{"formula": "aluminum(111) [Fm-3m] grown on beryllium sulfide (100) [F-43m], coincidence cell 2", "xc": "r²SCAN+rVV10", "shortest film–substrate distance [Å]": 2.46, "interface dipole [eV]": -0.425}
{"formula": "titanium digermanide (001) [Fddd] grown on calcium selenide (100) [Fm-3m]", "xc": "r²SCAN+rVV10", "shortest film–substrate distance [Å]": 2.70, "interface dipole [eV]": 1.14}
{"formula": "PdCu3(110) [Pm-3m] grown on dicalcium silicate (010) [Pnma]", "xc": "r²SCAN+rVV10", "shortest film–substrate distance [Å]": 1.92, "interface dipole [eV]": 1.90}
{"formula": "silica(10-10) [P3_221] grown on SrCaSi(001) [Pnma]", "xc": "r²SCAN+rVV10", "shortest film–substrate distance [Å]": 2.28}
{"formula": "tungsten carbide (10-11) [P-6m2] grown on germanium(110) [Fd-3m], coincidence cell 3", "xc": "r²SCAN+rVV10", "shortest film–substrate distance [Å]": 2.20, "interface dipole [eV]": -0.465}
{"formula": "Pnnm Pd2B(010) on Pnma YF3(111)", "xc": "r²SCAN+rVV10", "shortest film–substrate distance [Å]": 2.28, "interface dipole [eV]": 0.31}
{"formula": "ruthenium(0001) [P6_3/mmc] grown on Sr3GeO(100) [Pnma]", "xc": "r²SCAN+rVV10", "shortest film–substrate distance [Å]": 2.52, "interface dipole [eV]": 3.00}
{"formula": "titanium diantimonide (101) [I4/mcm] grown on RbLaS2(10-14) [R-3m]", "xc": "r²SCAN+rVV10", "shortest film–substrate distance [Å]": 2.50, "interface dipole [eV]": 1.78}
{"formula": "nickel disilicide (111) [Fm-3m] grown on Ca4As2O(001) [I4/mmm]", "xc": "r²SCAN+rVV10", "shortest film–substrate distance [Å]": 2.60, "interface dipole [eV]": 1.79}
{"formula": "tantalum nitride (11-20) [P-62m] grown on copper(I) iodide (100) [F-43m]", "xc": "r²SCAN+rVV10", "shortest film–substrate distance [Å]": 1.87}
{"formula": "palladium(100) [Fm-3m] grown on SrTiN2(001) [P4/nmm]", "xc": "r²SCAN+rVV10", "shortest film–substrate distance [Å]": 2.12, "interface dipole [eV]": 3.34}
{"formula": "zinc sulfide (110) [F-43m] grown on AgLaOS(001) [P4/nmm]", "xc": "r²SCAN+rVV10", "shortest film–substrate distance [Å]": 2.37, "interface dipole [eV]": 0.879}
{"formula": "dihafnium silicide (101) [I4/mcm] grown on zinc orthostannate (100) [Imma] [spinel (110)]", "xc": "r²SCAN+rVV10", "shortest film–substrate distance [Å]": 1.79, "interface dipole [eV]": -1.25}
{"formula": "neodymium monotelluride (100) [Fm-3m] grown on AlGaN2(010) [Pmc2_1] [wurtzite (10-10)]", "xc": "r²SCAN+rVV10", "shortest film–substrate distance [Å]": 2.43, "interface dipole [eV]": -1.03}
{"formula": "Pm-3m ZrRu(100) on P-1 HfZrO4(110) [baddeleyite (110)], fit 3", "xc": "r²SCAN+rVV10", "shortest film–substrate distance [Å]": 2.18, "interface dipole [eV]": 1.84}
{"formula": "Fd-3m C(111) on R-3c IrF3(0001)", "xc": "r²SCAN+rVV10", "shortest film–substrate distance [Å]": 2.05}